1. monoclinic strontium nickel antimonide SrNiSb (C2/m): r²SCAN+rVV10 EFG Vzz (Sr) -2.90 ×10²¹ V/m², EFG asymmetry (Sr) 0.11, Sr quadrupolar coupling magnitude 21.4 MHz, frequency of the uppermost Sr NQR line 3.56 MHz, EFG Vzz (Ni) -2.27 ×10²¹ V/m², EFG asymmetry (Ni) 0.61
2. triclinic YPd4Au7 intermetallic (P-1): PBEsol+DMFT at 600 K with a fixed double counting share of the density of states projected onto magnetic ions at the poorer gap edge in dynamical mean-field theory (0 if there is no gap or a wide band sets it) 0.00 %
3. tetragonal strontium ruthenium gallium boride SrRu2Ga2B (P4/mmm): r2SCAN EFG Vzz (B) 1.88 ×10²¹ V/m², EFG asymmetry (B) 0.00, B quadrupolar coupling magnitude 1.85 MHz, frequency of the uppermost B NQR line 0.923 MHz
4. ScRe2 on GaN(000-1): r²SCAN with HSE06 band edges (remark: this method failed its lab check) n-type barrier height -0.35 eV, p-type barrier height 3.50 eV
5. tetragonal CrGeVO6 (P4_2nm): r²SCAN + SOC orbital moment μL of Cr for spins parallel to the c axis -0.026 μ_B, orbital moment μL of V for spins parallel to the c axis 0.000 μ_B, mL(Cr) with spins along the a direction -0.026 μ_B, mL(V) with spins along the a direction -0.002 μ_B
6. triclinic ZnInGaTe2Se2 (P1): HSE06 + SOC 900 K thermoelectric power (TEP) without doping -617 μV K⁻¹
7. CuPt-ordered GaAlAs2 (R3m), Al vacancy: r²SCAN with HSE06 band edges (remark: further charges may be stable) unpaired-spin count for q = +1 0.00, unpaired-spin count for q = -1 2, unpaired-spin count for q = -2 1, unpaired-spin count for q = -3 0.00
8. Ti6ZnBi2 (P-62m): r2SCAN mean density of states in a window of roughly ±0.2 eV centred on EF 0.713 states/eV per atom